Computed values

compound & space group & theory & ω$_p$ [eV] & Fermi-surface rms average of v$_F$ [×10⁵ m/s] & ρ$_{0λ}$ product [×10⁻¹⁶ Ω m²] & smallest principal plasma frequency [eV] & maximum plasma frequency [eV] & ρλ product along the best axis [×10⁻¹⁶ Ω m²] \\
\hline
orthorhombic InPt$_3$O$_6$ & Cmmm & DFT-r2SCAN & 2.17 & 2.81 & 32.1 & 1.08 & 3.40 & 14.2 \\